First-principles data

MgAg3Sn (No. 63) was studied in phonons alone in r2SCAN, at 300 K, where its mean free path of electrons at 300 K in r2SCAN equals 13.5 nm.